Calculated properties

Formula, Symmetry, Method, Result
orthorhombic Li2MnTeSe, I2_12_12_1, r²SCAN, cell volume (20 atoms) 470.2 Å³
rhombohedral Mg3CdO4, R-3m, GGA-PBEsol, "unit-cell volume (hexagonal axes, 48 atoms) 492.3 Å³"
CsCl-type RuAl, -, GGA-PBEsol, cell volume 26.36 Å³; number of atoms in the cell 2; volume per atom 13.18 Å³
tetragonal Sr4SSe3, P4/mmm, DFT-LDA, unit cell volume 223.7 Å³; number of formula units Z 1; volume per atom 27.97 Å³
orthorhombic Sc6Ni2Al, Immm, r²SCAN, unit cell volume 714.2 Å³; number of formula units Z 4; volume per atom 19.84 Å³
monoclinic Sn4S3Se5, Cm, SevenNet-l3i5+D3(BJ) (machine-learned potential), unit cell volume 596.7 Å³; number of formula units Z 2
MgSnO2, P3m1, GGA-PBE, unit cell volume 64.09 Å³; number of atoms in the cell 4
VNi3Se4, P-43m, PET-OMat-S (machine-learned potential), cell volume V 162.2 Å³; number of atoms in the cell 8; volume per atom 20.27 Å³